Simulation summary

Calculations on VTiNb2S6O2 in C2/m, monoclinic with r²SCAN yield an electronic DOS in a window of about ±0.4 eV centered on the Fermi energy of 0.258 states/eV per atom, a DOS spin polarization near E_F of 41.64 % and a largest local spin magnetic moment μ_spin of 1.748 Bohr magnetons.

Calculations on SnMn2YSi in Cmcm, orthorhombic with r2SCAN+rVV10 yield an electronic DOS in a window of about ±0.4 eV centered on the Fermi energy of 0.545 states/eV per atom, a DOS spin polarization near E_F of -36.54 %, a largest local spin magnetic moment μ_spin of 3.675 Bohr magnetons and a mixing energy relative to YMn2Si2 and YMn2Sn2 in the I4/mmm structure of 49.60 meV/atom.